Simulation summary

Sr3Ca5Mn7TiO24 (Cm) was studied in r²SCAN+U, where its hole mass (along a) equals 0.96 m_e, its hole mass (along b) equals 0.96 m_e and its hole mass (along c) equals 14 m_e.

Within r²SCAN+rVV10, trigonal CeLi₂I₆ (P-31m, trigonal) is found to have a hole mass (in the ab plane) of 1.5 m_e and a hole mass (along c) of 1.9 m_e.

Within r²SCAN+rVV10, monoclinic PdK₂Br₄F₂ (C2/m, monoclinic) is found to have a hole mass (along b) of 0.68 m_e, a hole mass (along c) of 0.81 m_e and a hole mass (normal to the bc plane) of 8.2 m_e.

Within r²SCAN+U, Na2Fe2NpO6 (Cm) is found to have a hole mass (along b) of 28 m_e.

Within r²SCAN+rVV10, tetragonal MnCd₄Te₅ (I-4, tetragonal) is found to have a hole mass (in the ab plane) of 0.94 m_e and a hole mass (along c) of 0.73 m_e.

Within r²SCAN+U, CrZrTaO6 (P42nm) is found to have a hole mass (in the ab plane) of 5.8 m_e and a hole mass (along c) of 12 m_e.

Ca3C3Br2 (Cmcm) was studied in r2SCAN meta-GGA, where its hole mass (along a) equals 0.76 m_e, its hole mass (along c) equals 5.4 m_e and its hole mass (along b) equals 9.1 m_e.

rhombohedral BaZnC₂O₆ (R-3, rhombohedral) was studied in r2SCAN meta-GGA, where its hole mass (in the ab plane) equals 7.6 m_e and its hole mass (along c) equals 16 m_e.

Within r²SCAN+rVV10, K3BaI4 (P63/mmc) is found to have a hole mass (in the ab plane) of 0.52 m_e.

Sr2CaSe3 (P-3m1) was studied in r²SCAN+rVV10, where its hole mass (in the ab plane) equals 0.81 m_e and its hole mass (along c) equals 0.80 m_e.

C15H8Cl4N2O (P-1) was studied in r²SCAN+rVV10, where its hole mass (at 9° from the normal to the ac plane) equals 1.8 m_e and its hole mass (at 6° from a) equals 9.2 m_e.

LaRhO3 (Imma) was studied in r2SCAN meta-GGA, where its hole mass (along c) equals 1.3 m_e, its hole mass (along a) equals 1.9 m_e and its hole mass (along b) equals 18 m_e.

rhombohedral Ir₂Na₃O₆ (R-3, rhombohedral) was studied in r2SCAN meta-GGA, where its hole mass (in the ab plane) equals 6.3 m_e and its hole mass (along c) equals 0.57 m_e.

Within r²SCAN+rVV10, MgCdSeS (R3m) is found to have a hole mass (in the ab plane) of 0.58 m_e and a hole mass (along c) of 8.1 m_e.

triclinic ZnCm₂(SO₄)₂(TeO₃)₂ (P-1, triclinic) was studied in r2SCAN meta-GGA, where its hole mass (at 22° from a) equals 11 m_e and its hole mass (at 17° from the normal to the ab plane) equals 19 m_e.

Within r²SCAN+rVV10, tetragonal NaRb₂AsCl₆ (I4/m, tetragonal) is found to have a hole mass (in the ab plane) of 5.4 m_e and a hole mass (along c) of 1.7 m_e.

Within r²SCAN+U, Ca6Co3ScO12 (C2) is found to have a hole mass (at 5° from c) of 6.7 m_e, a hole mass (at 5° from the normal to the bc plane) of 14 m_e and a hole mass (along b) of 41 m_e.

orthorhombic CrAg₂BaS₄ (I222, orthorhombic) was studied in r2SCAN meta-GGA, where its hole mass (along a) equals 0.43 m_e, its hole mass (along c) equals 0.56 m_e and its hole mass (along b) equals 0.66 m_e.

tetragonal FeHgBr₄ (P-42c, tetragonal) was studied in r²SCAN+U+rVV10, where its hole mass (in the ab plane) equals 1.3 m_e.

orthorhombic SnMnCaO₄ (Imma, orthorhombic) was studied in r²SCAN+U, where its hole mass (along b) equals 1.6 m_e and its hole mass (along a) equals 10 m_e.

Within r2SCAN meta-GGA, LiCdF3 (P6322) is found to have a hole mass (in the ab plane) of 2.3 m_e and a hole mass (along c) of 2.6 m_e.

Within r2SCAN meta-GGA, rhombohedral Cs₂CdSe₂O₆ (R-3m, rhombohedral) is found to have a hole mass (in the ab plane) of 12 m_e and a hole mass (along c) of 4.5 m_e.

hexagonal Ru₂Ba₅O₉Cl₂ (P6₃/mmc, hexagonal) was studied in r2SCAN meta-GGA, where its hole mass (in the ab plane) equals 6.6 m_e.

Within r2SCAN meta-GGA, orthorhombic Pu₃LiCs₄O₁₂ (Fmm2, orthorhombic) is found to have a hole mass (along b) of 39 m_e.